## Cr2B [I4/mcm], dilute Ru solute
r2SCAN results
heat of solution of Ru: 0.03 eV
heat of solution of Ru at saturation: 0.03 eV
change of volume by one atom of Ru: 2.7 Å³